Q: What does hybrid DFT (HSE06) give for EuHg (space group Pm-3m) (remark: other calculations of this phase find no net moment)?
A: The magnetic moment per formula unit is 7.23 μB.

Task: estimate the DFT (r2SCAN) result for NiBi2O2F4 (space group I4/mmm, no. 139).
Answer: net moment per formula unit 0.00 μB

Q: What does r²SCAN+rVV10 give for CoC5H5O4NS·3H2O (space group P2_1, no. 4) (remark: the magnetic order is undecided)?
A: The total magnetic moment is 3.00 μB/formula unit.

Q: What does r²SCAN+rVV10 give for In4Sb3Te (space group P-43m)?
A: The magnetic moment is 0.00 μB/formula unit.

Q: What does DFT (r2SCAN) give for BaSb2O4 (space group C2/m, no. 12)?
A: The net magnetic moment per formula unit is 0.00 μB.

Task: estimate the PBE+U result for Cr2AgLi3O6 (space group C2/m, no. 12) (remark: another spin order may be lower).
Answer: net magnetic moment 4.00 μB per formula unit

Task: estimate the LAK result for VRaF6 (space group R-3m, no. 166).
Answer: magnetic moment 1.00 μB/formula unit

Q: What does DFT (r2SCAN) give for InPt2Ba5 (space group I4/mcm, no. 140)?
A: The net magnetic moment is 0.26 μB per formula unit.

Task: estimate the DFT (r2SCAN) result for Cd2BaP2 (space group Pnma, no. 62).
Answer: magnetic moment 0.00 μB per formula unit

Q: What does optB88-vdW give for Mn3ScHf2Ge3 (space group Amm2, no. 38) (remark: another spin order may be lower)?
A: The total magnetic moment per formula unit is 6.93 μB.

Task: estimate the SCAN result for CoMg (space group P4/mmm, no. 123).
Answer: total magnetic moment 1.24 μB/formula unit

Task: estimate the DFT (r2SCAN) result for Bi3SrTe4 (space group Pm-3m, no. 221).
Answer: total spin moment per formula unit 0.00 μB

Q: What does TASK give for GdCsSe2 (space group R-3m, no. 166) (remark: other calculations of this phase find no net moment)?
A: The total magnetic moment is 7.0 μB per formula unit.

Task: estimate the r²SCAN+rVV10 result for Ga2CrS4 (space group C2/m) (remark: the magnetic order is undecided).
Answer: magnetic moment 0.00 μB per formula unit

Q: What does DFT (r2SCAN) give for Co2NiRh (space group I4/mmm)?
A: The net magnetic moment is 5.73 μB per formula unit.

Q: What does r²SCAN+U+rVV10 give for CrNiKF6 (space group F-43m, no. 216)?
A: The net moment per formula unit is 5.00 μB.

Task: estimate the optB86b-vdW result for Pt3Co4Fe3 (space group P3m1, no. 156) (remark: another spin order may be lower).
Answer: net magnetic moment 15.92 μB/formula unit

Task: estimate the DFT (r2SCAN) result for AuNiHf (space group P-6m2, no. 187).
Answer: net moment 0.00 μB per formula unit

Q: What does r²SCAN+rVV10 give for HfPbO4 (space group Cmmm, no. 65)?
A: The magnetic moment is 0.00 μB per formula unit.

Task: estimate the DFT (r2SCAN) result for Ga38Co39Zr3 (space group P4/m, no. 83) (remark: the magnetic order is undecided).
Answer: magnetic moment 6.03 μB per formula unit

Q: What does DFT (PBEsol) give for Ni8PdFe2Mn (space group P4mm, no. 99) (remark: another spin order may be lower)?
A: The magnetic moment is 14.49 μB per formula unit.

Q: What does DFT (PBEsol) give for Co3Ag3Mo2 (space group Amm2, no. 38)?
A: The net magnetic moment is 0.19 μB/formula unit.

Q: What does DFT (r2SCAN) give for Zr8Ge7OsO32 (space group C2, no. 5)?
A: The magnetic moment is 0.00 μB per formula unit.

Task: estimate the DFT (r2SCAN) result for La4GeC4 (space group I-42d, no. 122).
Answer: total magnetic moment 0.00 μB/formula unit